* C₁₇H₁₀Br₂O₄S in P1̄, No. 2: r²SCAN+rVV10 theoretical least direct gap 3.00 eV
* Cs₃LiCu₂MgTe₄ in C2/m, No. 12: hybrid DFT (HSE06) theoretical least direct gap 1.90 eV, theoretical band gap with spin-orbit coupling 1.69 eV
* thallium mercury uranium sulfide (Tl₂HgUS₄) in P2/m, No. 10: hybrid DFT (HSE06) theoretical least direct gap 1.25 eV, theoretical band gap with spin-orbit coupling 0.99 eV, theoretical least direct gap with spin-orbit coupling 0.99 eV
* CaVP2O7 in P-1: r²SCAN+U theoretical least direct gap 3.31 eV
* C₈H₁₀N₂O₄ in P1̄, No. 2: hybrid DFT (HSE06) theoretical least direct gap 4.44 eV, theoretical band gap with spin-orbit coupling 4.37 eV
* sodium copper aluminum phosphide (Na₂CuAlP₂) in Ibam, No. 72: DFT (r2SCAN) theoretical least direct gap 1.76 eV
* Li4FeSbO6 in C2: hybrid DFT (HSE06) theoretical least direct gap 3.85 eV, theoretical band gap with spin-orbit coupling 3.82 eV
* HgGe5Si2SbAs in P3m1: hybrid DFT (HSE06) theoretical least direct gap 0.54 eV